Simulation summary

With mBEEF, we obtain for a neutral Pt vacancy (next to 6 In, 4 Pd and 2 Pt) in PtPdIn (C2/m) (36-atom cell) a DOS near E$_F$ (about ±0.4 eV) of 0.371 states/eV per atom. Calculations on MnAl$_2$ (#15) with DFT-r2SCAN yield a shear modulus of 73 GPa and a tensile modulus of 174 GPa. Calculations on the (110) surface of ScHfIrCu (F-43m) (11.4 Å film) with vdW-DF-cx yield a work function φ of 3.39 eV. Calculations on holes in the valence band of SrPtSi (#198) with HSE06 with spin–orbit coupling yield a Seebeck coefficient α for a doping density of 1e+18/cm³ at 600 K of 13 μV K⁻¹, a Seebeck coefficient α for a doping density of 1e+19/cm³ at 600 K of 13 μV K⁻¹, a Seebeck coefficient α for a doping density of 1e+20/cm³ at 600 K of 13 μV K⁻¹ and a Seebeck coefficient α for a doping density of 1e+21/cm³ at 600 K of 14 μV K⁻¹. With r2SCAN shifted to the HSE06 gap with spin–orbit coupling, we obtain for HgPoI (#12) an index of refraction for b-polarized light (589 nm) of 2.74, a n (λ = 589 nm, E at 33° to c) of 3.01 and a real part of the refractive index at 589 nm with the electric field 39° off the a axis of 4.43. Calculations on Sr$_2$CoRuO$_6$ (#12) (at 600 K) with r2SCAN+U yield a lattice component of thermal conductivity (κ$_l$) of 2.4 W m-1 K-1, a lattice thermal conductivity κ$_{pure}$ of isotopically pure material of 2.4 W m-1 K-1, a phonon thermal conductivity κ$_{ph}$ in grains of size 100 nm of 2.2 W m-1 K-1, a lattice heat diffusivity of 0.73 mm²/s, an isochoric heat capacity Cv of 3.26 MJ/(m³ K) and an anharmonic phonon linewidth as a percentage of phonon frequency (weighted by heat capacity) of 6.3. With DFT-r2SCAN, we obtain for Sr$_2$CuO$_2$Br (#166) a heat capacity per unit mass at constant volume and 298 K of 0.376 J/(g K). With r2SCAN with HSE06 band edges, we obtain for the $\mathrm{O_{i}}$ defect in Na$_3$Cd$_2$AsO$_6$ (#12) a ZPL energy for electron capture by the +1 charge state of 1.96 eV, a lattice relaxation energy for electron capture by the +1 charge state of 1.03 eV, a vertical emission energy for radiative electron capture by the +1 state of 0.93 eV and an emission bandwidth at 300 K for electron capture by a center of charge +1 of 0.73 eV. With r2SCAN+U, we obtain for Rb$_3$MnF$_7$ (#127) a B$_0$ of 30 GPa. Calculations on YScSbTe (#160) with r2SCAN+rVV10 yield an electronic density of states at the Fermi level N(E$_F$) of 0.50 per eV per atom. With HSEsol, we obtain for the (100) surface of IrPt$_3$ (#129) (8.2 Å film) a calculated band gap of 0.00 eV. With HSE06+D3, we obtain for gamma-CuI (#216) a formation energy of -0.27 eV atom⁻¹. In the lab, it shows a formation enthalpy of -68.2 kJ/mol (298 K). Calculations on YNi12B6 (Cmc21) with DFT-r2SCAN yield a ħω_p of 2.45 eV, a Fermi velocity v$_F$ (rms) of 2.21 ×10⁵ m/s, a product of resistivity and mean free path of 20.3 ×10⁻¹⁶ Ω m², a lowest plasma frequency ω$_p$ of 1.49 eV, a maximum plasma frequency of 3.17 eV and a ρλ product along the best axis of 13.7 ×10⁻¹⁶ Ω m². Calculations on CaYRh$_2$Zn (#44) (at 600 K) with DFT-r2SCAN yield a phonon frequency below which 50% of the heat is carried of 55 cm-1 and a phonon frequency below which 90% of the heat is carried of 114 cm-1. Calculations on Fe$_2$AlSi (#123) with DFT-r2SCAN yield a magnetic moment per atom of 0.10 μ_B/atom. Calculations on the (001) surface of C$_9$H$_{11}$Cd$_2$NO$_{13}$ (#2) (H termination above 2 H (out of H$_2$O), a half layer of H, O (out of H$_2$O), O, HO and Cd, from the bulk band edges) with DFT-HSE06 yield a surface ionisation energy of 7.47 eV. Calculations on CsRb$_2$HgF$_5$ (#140) with DFT-r2SCAN yield an average net Bader charge per Cs atom of 0.92 e, an average net Bader charge per Rb atom of 0.90 e, an average net Bader charge per Hg atom of 1.18 e and an average net Bader charge per F atom of -0.78 e. With r2SCAN with HSE06 band edges, we obtain for the $\mathrm{Ti_{i}}$ defect in pyrochlore Tm$_2$Ti$_2$O$_7$ (in the growth that favours it most) an E$_{form}$ at the VBM (q = +4) of -9.35 eV, an E$_{form}$ at the VBM (q = +3) of -6.17 eV, an E$_{form}$ at the VBM (q = +2) of -2.85 eV, an E$_{form}$ at the VBM (q = 0) of 4.42 eV and an E$_{form}$ at the VBM (q = -1) of 7.75 eV. Calculations on Ta$_2$Pd$_3$Se$_8$ (#55) with AMSET without the carriers' screening of phonons (r2SCAN's bands fitted to HSE06's, with spin-orbit coupling) yield a μ$_p$ at 300 K from AMSET of 26 cm²/Vs, a maximum p-type power factor at 300 K from AMSET of 9.9 μW/(cm K²), a S (AMSET, p = 10¹⁹ cm⁻³, T = 300 K) of 414 μV K⁻¹, a p-type zT_max at 300 K for an assumed κ$_{lat}$ of 0.26, an AMSET hole mobility along the second-best axis at 300 K of 27 cm²/Vs and an inverse hole lifetime due to polar phonons in the impurity-free crystal at 300 K of 36.8 per ps. With DFT-r2SCAN, we obtain for Y6NiSn2 (P-62m) a fractional change in magnetic moment per fractional change in volume of -0.26 and a K of 61.9 GPa. With DFT-HSE06, we obtain for Y(ClO4)3 (P63/m) a calculated band gap of 7.34 eV. Calculations on (C$_5$H$_6$N$_5$)$_2$Cl$_2$·H$_2$O (#13) with DD-RSH-CAM yield a calculated minimum direct energy gap less the fundamental gap with the dielectric-dependent range-separated hybrid DD-RSH-CAM of 0.00 eV. With DFT-HSE06, we obtain for SbAsS$_3$ (#62) a calculated band gap of 1.33 eV. Experiment gives SbAsS3 (amorphous) an optical gap of 1.87 eV (film, 298 K, indirect allowed Tauc fit, after 532 nm laser illumination, optical transmission). With DFT-r2SCAN, we obtain for Ni$_2$Bi$_3$Te (#12) a reflectivity at 450 nm of 55 %, a reflectivity at 550 nm of 57 %, a reflectivity at 633 nm of 58 % and a reflectivity at 650 nm of 58 %.